Calculated properties

| crystal | symmetry | case | method | result | experimental value |
|---|---|---|---|---|---|
| monoclinic Sc4Pd5Au | C2/m | - | r²SCAN | wavelength of the reflectance dip 420 nm; R_min at the reflectivity dip 36 % | - |
| monoclinic BaHBr2 | P2/m | - | GGA-PBEsol | a-axis length 5.361 angstrom; unit cell dimension b 5.411 angstrom; cell parameter along the c axis 7.630 angstrom | - |
| Sr2TiRuO6 | Fm-3m | - | HSE | ΔH_f -2.6 eV atom⁻¹ | - |
| tetragonal BaAgAlSn2 | I-4m2 | - | r²SCAN | main component V_zz of the EFG tensor at Al -1.47 ×10²¹ V/m²; η_Q(Al) 0.00; unsigned quadrupole coupling constant (QCC) of Al 5.21 MHz; frequency of the uppermost Al NQR line 1.56 MHz; main component V_zz of the EFG tensor at Sn 11.4 ×10²¹ V/m²; η_Q(Sn) 0.98 | - |
| monoclinic Ba4ZnCuO6 | C2/m | - | GGA-PBEsol | net magnetization 0.1 μB per atom | - |
| tetragonal MoPt | P4/mmm | - | r²SCAN | G 160 GPa; Young's modulus 404 GPa; lateral contraction ratio ν 0.26; density 15.9 g/cm^3; incompressibility K 285 GPa; universal elastic anisotropy index 1.1 | MoPt (phase not stated): density 15.7 g/cm³ (approximate) |
| MnO | Pca21 | - | HSE | calculated direct band gap 2.03 eV; density 4.34 g/cm^3; energy above the convex hull of competing phases 21 meV atom⁻¹ | MnO (manganosite, Fm-3m): density 5.364 g/cm³ (printed as specific gravity) |
| monoclinic Hf2Co2Ni5 | C2/m | - | r²SCAN | main component V_zz of the EFG tensor at Hf 8.50 ×10²¹ V/m²; η_Q(Hf) 0.23; unsigned quadrupole coupling constant (QCC) of Hf 693 MHz; frequency of the uppermost Hf NQR line 148 MHz; main component V_zz of the EFG tensor at Co -1.77 ×10²¹ V/m²; η_Q(Co) 0.85 | - |
| triclinic Mg2Ag3PdAl4 | P1 | under uniaxial strain of +0.8% in the [100] direction | r²SCAN | DOS within ~0.2 eV of E_F 0.264 states/eV per atom; strain energy 0.443 meV atom⁻¹; uniaxial stress (+ tensile, − compressive) 0.823 GPa | - |
| triclinic C14H18CdO12S2 | P-1 | n-type conduction | HSE06 with spin–orbit coupling | thermopower at 900 K for a doping level of 1e+18 cm⁻³ -717 μV K⁻¹; thermopower at 900 K for a doping level of 1e+19 cm⁻³ -519 μV K⁻¹; thermopower at 900 K for a doping level of 1e+20 cm⁻³ -320 μV K⁻¹; thermopower at 900 K for a doping level of 1e+21 cm⁻³ -114 μV K⁻¹ | - |
| orthorhombic ScCuGe2 | Cmcm | - | r²SCAN | imaginary dielectric function ε_2 (interband only) at 0.5 eV 64; imaginary dielectric function ε_2 (interband only) at 0.75 eV 60; imaginary dielectric function ε_2 (interband only) at 1 eV 53; imaginary dielectric function ε_2 (interband only) at 1.25 eV 34; imaginary dielectric function ε_2 (interband only) at 1.5 eV 28; imaginary dielectric function ε_2 (interband only) at 2 eV 23 | - |
| monoclinic Ga2SeS2 | Cm | - | r²SCAN | V/N 25 Å3/atom | - |
| PdPt3Ga4 | R3 | - | r²SCAN | stiffness matrix element C15 -1.6 GPa | - |
| monoclinic HfSi2O6 | C2/c | - | r²SCAN | calculated electronic band gap 6.2 eV | - |
| rhombohedral Ba8AgAu3 | R-3m | - | r²SCAN+rVV10 | stiffness matrix element C11 23.5 GPa; stiffness matrix element C12 10.0 GPa; stiffness matrix element C13 8.2 GPa; stiffness matrix element C33 15.5 GPa; stiffness matrix element C44 4.9 GPa; stiffness matrix element C14 1.2 GPa | - |
| Au3Cd | Pm-3m | - | Meep, on r²SCAN | wire-grid polarisation extinction ratio for 365 nm light 18.5 dB; transmittance of the wire-grid polariser at a wavelength of 365 nm 63 % | - |